Formula & Symmetry & Case & Theory & Remark & Calculated energy gap [eV] & observed \\
\hline
Cr₂F₉KPb & Pnma, orthorhombic & - & HSE06 & - & 5.46 & - \\
CuK₂MnSe₄ & Fddd, orthorhombic & - & HSE06 & - & 0.16 & - \\
anatase-type O₂Zr & I4₁/amd, tetragonal & - & HSE06 & - & 5.55 & O2Zr (phase not stated): band gap = 5.8 eV \\
scheelite-type BaO₄W & - & biaxially strained by -1.5% in the (001) plane & HSE06@PBE & - & 6.50 & - \\
InS₃Si & P3̄1m, trigonal & biaxially strained by +1% in the (0001) plane & DD-r2SCANH & - & 2.59 & - \\
Br₄IIn₅ & C2/m, monoclinic & [001]–[010] shear strain: +1.2% & HSE06 & - & 1.77 & - \\
monoclinic GaSe₂Tl & C2/c, monoclinic & - & vdW-DF-cx & it relaxed far from the starting structure & 1.09 & band gap = 1.93 eV \\
BeGdRbTe₃ & Cmcm, orthorhombic & - & HSE06 & - & 1.96 & - \\
CCl₂N₂Sr₂ & P3̄m1, trigonal & - & HSE06 & - & 4.75 & - \\
BaC₂O₆Rb₂ & R3̄m, rhombohedral & - & HSE06 & - & 5.35 & - \\
C18H18AuN6NaO2S6 & P-1 & - & HSE06 & - & 2.25 & - \\
FeGd₃In & Pm3̄m, cubic & - & PBEsol & - & 0.00 & - \\
Al₂GaSb₃ & P3m1, trigonal & 2 GPa & HSE06 & - & 1.36 & - \\
CdMg₄Se₈Zn₃ & C2, monoclinic & ε_[001] = +3%, uniaxial & r2SCAN0 & - & 3.76 & - \\
RhS₂Te & C2/m, monoclinic & (001) biaxial strain, ε∥ = +2.4%, ε⊥ = 0 & HSE06 & - & 0.00 & - \\
CdGa4Sb4S & R3m & - & HSE06 & - & 0.76 & - \\
In₂SSb₂SeTe₄ & Cm, monoclinic & - & HSE06+D3(BJ) & - & 0.37 & - \\
CH₇P₇O₄ & Pc, monoclinic & 3 GPa & HSE06+D3(BJ) & - & 1.80 & - \\
NiPdSnZr & F4̄3m, cubic & - & HSEsol & - & 0.00 & - \\
NZr₂ & P3̄m1, trigonal & - & HSE06 & - & 0.00 & - \\
Ba₅In & P4/mmm, tetragonal & - & HSE06 & - & 0.00 & - \\
Al₅P₃Se₃ & Pmm2, orthorhombic & - & HSE06 & - & 1.65 & - \\
β-H₂O₄U & - & - & r2SCAN+rVV10 & - & 2.92 & - \\
Ru₀.₂₅Ti₀.₇₅O₂ & P4₂/mnm, tetragonal & substitutionally disordered alloy & HSE06 & - & 1.80 & - \\